Simulation summary

rev-vdW-DF2 run on niobium(IV) selenide (NbSe2) (R-3m) finished: density of electronic states g(E) within roughly 0.4 eV on either side of the Fermi level = 0.540 states/eV per atom
r2SCAN run on titanium monophosphide (TiP) (P6_3/mmc), (10-11) face, terminated by a half-occupied layer of P, with P and Ti beneath finished: azimuthally averaged tensile surface stress = 0.6 N/m
r2SCAN+SOC run on CuGaSnSe4 (I-4) (remark: The undoped crystal's own electrons and holes change the coefficient by 10 μV/K or more up to 10¹⁹ per cm³ at 900 K, and the second set's often at heavier doping and lower temperature too. Those values hang on the gap, and on giving electrons and holes the same relaxation time. r2SCAN usually makes a gap too narrow. HSE06 gives these bands a gap of 1.31 eV) finished: intrinsic carrier density at 600 K = 2.5e+16 cm^-3, intrinsic carrier density at 900 K = 6.7e+17 cm^-3
HSE06 run on HfZrO4 (Pc), F on O's site next to Si on Hf's site, an ordered alloy (remark: some electrons of F_O–Si_Hf(-3) may be the host's own; some electrons of F_O–Si_Hf(-5) may be the host's own; F_O–Si_Hf(-5) may not be converged) finished: (3-/5-) transition level above the valence band = 5.50 eV, (3-/5-) transition level below the conduction band = 0.08 eV